Computed values

With r2SCAN, we obtain for Ir2RhCaB2 (space group Cmmm) a R at λ = 450 nm of 42 %, a R at λ = 550 nm of 47 %, a R at λ = 633 nm of 43 % and a R at λ = 650 nm of 43 %.
Calculations on suanite (Mg2B2O5) with r2SCAN yield a shear elastic modulus of 65.7 GPa, a Young's modulus (Y) of 168 GPa, a transverse contraction ratio of 0.28, a density ρ of 2.92 g/cc, a bulk modulus (K) of 123 GPa and a universal anisotropy factor AU of 0.63. As measured, Mg2B2O5 (P21/c) has a density of 2.91 g/cm³ (suanite, measured specific gravity). As measured, Mg2B2O5 (phase not stated) has a Young's modulus of 264.6 GPa (single crystal, whisker, along whisker axis).
With r2SCAN+rVV10 with HSE06 band edges, we obtain for substitutional Br on the Se site in As2Se3 (space group C2/m) (Wyck. 4i, x/a = 0.47, y/b = 0, z/c = 0.71) a transition level (+1/-1) above Ev of 0.79 eV and a transition level (+1/-1) below Ec of 0.27 eV.
With r2SCAN, we obtain for cubic Laves phase Co2Zr a shear elastic modulus of 76.0 GPa, a Young's modulus (Y) of 198 GPa, a transverse contraction ratio of 0.30, a density ρ of 8.29 g/cc, a bulk modulus (K) of 165 GPa and a universal anisotropy factor AU of 0.16. As measured, Co2Zr (Fd-3m) has a density of 8.46 g/cm³ and a bulk modulus of 153 GPa.
Calculations on Mn2Pd3Au2 (space group C2/m) with r2SCAN yield a N(EF) of 0.38 per eV per atom.
Calculations on the (10-10) surface of MgZn2F6 (space group P-31m) (8.8 Å film) with r2SCAN+D4 yield a calculated electronic band gap of 5.13 eV.
With r2SCAN+rVV10, we obtain for C9H10BrNO4S (space group P-1) an incompressibility of 12 GPa.
With r2SCAN, we obtain for Cr2GeC MAX phase (remark: With all its spins parallel, the crystal lies 52 meV per spin above this order in r2SCAN, which is far more than in the model. So its spins don't follow the model, and none of these values can be relied on) a paramagnetic Curie–Weiss temperature of 1100 K.
Calculations on TaNb2Ir (space group P42/mmc) with r2SCAN yield an imaginary part of the interband dielectric function at 0.5 eV of 75, an imaginary part of the interband dielectric function at 0.75 eV of 71, an imaginary part of the interband dielectric function at 1 eV of 61, an imaginary part of the interband dielectric function at 1.25 eV of 42, an imaginary part of the interband dielectric function at 1.5 eV of 42 and an imaginary part of the interband dielectric function at 2 eV of 37.
With r2SCAN+rVV10, we obtain for Ag2RbFrTe2 (space group P-3m1) a mean Bader atomic volume of francium of 43.5 Å3, a mean Bader atomic volume of rubidium of 28.1 Å3, a mean Bader atomic volume of silver of 27.7 Å3 and a mean Bader atomic volume of tellurium of 43.3 Å3.
With r2SCAN+rVV10, we obtain for P-3m1 La2O3(0001) with a P-31m Ta2N(0001) overlayer a shortest nearest-neighbor distance across the interface of 2.09 Å.
Calculations on Mg4ZnGa (space group P4/mmm) (+3% uniaxial strain along [100]) with SCAN+rVV10 yield a DOS near EF (about ±0.2 eV) of 0.355 states/eV per atom.